Calculated properties

| Crystal | Space group | Functional | Result |
|---|---|---|---|
| V₂ZrF₈ | No. 12 | r²SCAN+U | mean Bader charge (Zr) 2.88 e; mean Bader charge (V) 1.66 e; mean Bader charge (F) -0.77 e |
| ZnLaGeO | No. 129 | r2SCAN | mean Bader charge (La) 1.98 e; mean Bader charge (Zn) 0.16 e; mean Bader charge (Ge) -0.79 e; mean Bader charge (O) -1.35 e |